First-principles data

| compound | space group | case | functional | result |
|---|---|---|---|---|
| ZrCl3 | R-3c | - | r2SCAN | minimum plasma frequency over polarization directions 0.10 eV; solar-weighted absorptance of a planar surface 69 %; −Re(ε)/Im(ε) at a wavelength of 633 nm 0.00; optical reflectivity at a wavelength of 633 nm 36 %; visible light transmittance of a film 10 nm thick 98 % |
| ThRu2SiC | Cmcm, No. 63 | wavelength: 450, thickness: 10 | PBEsol | minimum plasma frequency over polarization directions 2.47 eV; optical reflectivity at a wavelength of 450 nm 53 %; −Re(ε)/Im(ε) at a wavelength of 450 nm 0.00; lightness L* 77; CIELAB red–green component 0.00; b* -1 |